First-principles data

C4H14Cl2NO8Sm in P21
functional: r2SCAN and r2SCAN+rVV10
remark: signs depend on the cell's orientation
Pockels coefficient r22: -0.95 pm/V
Pockels coefficient r61: 0.71 pm/V
Pockels coefficient r63: 0.46 pm/V
Pockels coefficient r43: -0.33 pm/V
Pockels coefficient r32: 0.30 pm/V
Pockels coefficient r52: 0.22 pm/V

ZnBe3Te4 in P-43m
functional: r²SCAN
remark: signs depend on the cell's orientation
Pockels coefficient r41: -0.75 pm/V

CsLiSO3·2H2O in Cm
functional: r²SCAN
remark: signs depend on the cell's orientation
Pockels coefficient r11: 2.38 pm/V
Pockels coefficient r21: -2.34 pm/V
Pockels coefficient r23: -2.04 pm/V
Pockels coefficient r62: -1.99 pm/V
Pockels coefficient r33: 1.48 pm/V
Pockels coefficient r42: -1.23 pm/V

ordered HgSn0.5Si0.5P2 in #82
functional: r²SCAN
remark: signs depend on the cell's orientation
Pockels coefficient r63: -5.43 pm/V
Pockels coefficient r41: -4.91 pm/V
Pockels coefficient r51: 0.96 pm/V
Pockels coefficient r13: 0.68 pm/V

KNdSiS4 in #4
functional: r2SCAN and r2SCAN+rVV10
remark: signs depend on the cell's orientation
Pockels coefficient r22: -1.17 pm/V
Pockels coefficient r32: 1.13 pm/V
Pockels coefficient r12: 1.09 pm/V
Pockels coefficient r52: -0.72 pm/V
Pockels coefficient r43: 0.43 pm/V
Pockels coefficient r61: 0.28 pm/V

POF in #4
functional: r2SCAN and r2SCAN+rVV10
remark: signs depend on the cell's orientation
Pockels coefficient r32: -5.11 pm/V
Pockels coefficient r43: -3.80 pm/V
Pockels coefficient r22: -3.59 pm/V
Pockels coefficient r52: 2.18 pm/V
Pockels coefficient r63: 1.53 pm/V
Pockels coefficient r41: 1.23 pm/V

Zn2MoO4(SeO3) in #4
functional: r²SCAN
remark: signs depend on the cell's orientation
Pockels coefficient r32: 2.12 pm/V
Pockels coefficient r43: 1.06 pm/V
Pockels coefficient r52: 0.94 pm/V
Pockels coefficient r41: 0.75 pm/V
Pockels coefficient r12: 0.64 pm/V
Pockels coefficient r63: 0.57 pm/V

ZnAs2 (zinc diarsenide) in #98
functional: r²SCAN
remark: signs depend on the cell's orientation
Pockels coefficient r41: -0.21 pm/V

Ba2LaInS5 in Cmc21
functional: r2SCAN and r2SCAN+rVV10
remark: signs depend on the cell's orientation
Pockels coefficient r23: -1.83 pm/V
Pockels coefficient r51: 1.72 pm/V
Pockels coefficient r13: 1.48 pm/V
Pockels coefficient r33: -0.94 pm/V
Pockels coefficient r42: -0.47 pm/V

kurgantaite SrCaB5O9Cl·H2O
functional: r²SCAN
remark: signs depend on the cell's orientation
Pockels coefficient r42: 2.78 pm/V
Pockels coefficient r12: -2.43 pm/V
Pockels coefficient r62: 2.15 pm/V
Pockels coefficient r51: 1.40 pm/V
Pockels coefficient r32: -1.36 pm/V
Pockels coefficient r13: 1.23 pm/V

Au3P11 (gold phosphide) in #8
functional: r²SCAN
remark: signs depend on the cell's orientation
Pockels coefficient r33: 1.49 pm/V
Pockels coefficient r42: -1.25 pm/V
Pockels coefficient r11: 1.04 pm/V
Pockels coefficient r23: -0.65 pm/V
Pockels coefficient r13: 0.65 pm/V
Pockels coefficient r62: -0.15 pm/V

CaMg2BiP (calcium magnesium bismuth phosphide) in #156
functional: r2SCAN and r2SCAN+rVV10
remark: signs depend on the cell's orientation
Pockels coefficient r33: 2.79 pm/V
Pockels coefficient r51: 1.07 pm/V
Pockels coefficient r22: -1.05 pm/V
Pockels coefficient r13: 0.37 pm/V

sulvanite-type copper niobium sulfide
functional: r²SCAN
remark: signs depend on the cell's orientation
Pockels coefficient r41: 0.73 pm/V

In7Te10 (indium telluride) in #155
functional: r2SCAN and r2SCAN+rVV10
remark: signs depend on the cell's orientation
Pockels coefficient r11: -2.05 pm/V
Pockels coefficient r41: -0.98 pm/V

κ-Ga2O3 in Pna21
functional: r²SCAN
remark: signs depend on the cell's orientation
Pockels coefficient r51: 0.80 pm/V
Pockels coefficient r42: 0.43 pm/V
Pockels coefficient r23: 0.38 pm/V
Pockels coefficient r13: 0.22 pm/V
Pockels coefficient r33: 0.11 pm/V

SnNb2O6 (tin niobate) in #160
functional: r²SCAN
remark: signs depend on the cell's orientation
Pockels coefficient r51: -28.6 pm/V
Pockels coefficient r33: -20.2 pm/V
Pockels coefficient r22: 5.70 pm/V
Pockels coefficient r13: -4.97 pm/V